Calculations on La2(O2)3 in Pm-3 with DFT (r2SCAN) yield a volume of the unit cell of 101.8 Å³ and a number of formula units Z of 1.

Calculations on CdGeN2 in I-42d with SevenNet-l3i5 (machine-learned potential) yield a volume of the conventional unit cell (Z = 4) of 216.0 Å³.

With DFT (r2SCAN), we obtain for Mn9Co8NiAl18 in C2/m a conventional cell volume of 896.4 Å³ and a number of atoms in the cell of 72.

Calculations on orthorhombic CoTe2 in Pnnm with DFT-PBE yield a unit cell volume of 133.9 Å³ and a number of atoms in the cell of 6.

Calculations on PuSbI6 in C2 with r²SCAN+rVV10 yield a conventional cell volume (Z = 2) of 689.8 Å³.

With r²SCAN+rVV10, we obtain for HfZrSe3Te in P3m1 a conventional cell volume of 160.5 Å³ and a number of formula units Z of 1.

Calculations on SrAg2Si2 in I4/mmm with SevenNet-0 (machine-learned potential) yield a unit cell volume of 206.5 Å³ and a number of atoms in the cell of 10.

With DFT (r2SCAN), we obtain for TiVCo2Si2 in Pmn2_1 a unit cell volume of 147.1 Å³ and a number of atoms in the cell of 12.